HSE06 run on F8Li2U [No. 139] finished: cell volume = 276.8 Å³, number of atoms in the cell = 22
SevenNet-0 (machine-learned potential) run on C3Si3Sn2Ti2 [No. 160] finished: unit cell volume (hexagonal axes, 30 atoms) = 476.3 Å³, volume per atom = 15.88 Å³
HSE06 run on AuBa2Cu2 [No. 166] finished: cell volume V (hexagonal axes, 15 atoms) = 516.0 Å³, volume per atom = 34.40 Å³
HSE06 run on O6PaRb2W [No. 225] finished: volume of the unit cell = 587.2 Å³, number of atoms in the cell = 40
r²SCAN run on C10Ga3InSnTa14 [No. 156] finished: cell volume (29 atoms) = 390.6 Å³
PBE run on ordered W0.5Mo0.5N [No. 156] finished: cell volume = 47.53 Å³, number of atoms in the cell = 4
r2SCAN+U run on LiMnVO4 [Cmcm] finished: unit cell volume (Z = 4) = 316.4 Å³, volume per atom = 11.30 Å³
r²SCAN run on IrNaO4Rb [No. 2] finished: volume of the unit cell (14 atoms) = 226.0 Å³